Simulation summary

Ba4NiFe3O12 (space group R-3m) by DFT-HSE06 → calculated band gap in one spin channel 2.49 eV
Mn7W(PO4)12 (space group P1) by DFT-HSE06 → calculated band gap in one spin channel 3.15 eV
Cs2AcF6 (space group P-62m) by DFT-HSE06 → calculated band gap in one spin channel 9.02 eV
Ag₃YF₇ (space group Cm, #8) by DFT-HSE06 → calculated band gap in one spin channel 4.07 eV